formula	symmetry	theory	remark	net magnetic moment [μB per formula unit]
rhombohedral BO₃Rh	R3̄c	B3LYP	-	0.00
AgAl6O9	P2/m	r²SCAN	-	0.00
tetragonal Ag₂Al₃Fe₂GaRh₈	I4/mmm	HSE	another spin order may be lower	10.28
Lu5YCu4	P4mm	r²SCAN	the magnetic order is undecided	0.00
monoclinic FeO₅Re	C2/c	r²SCAN+U+rVV10	-	0.00
EuIr2GeAs	I4mm	r²SCAN	-	0.00
hexagonal Fe₃Li₂O₈Sb	P6₃mc	r²SCAN+U	-	0.00
tetragonal As₂EuNiV	I4̄m2	r²SCAN	another spin order may be lower	8.17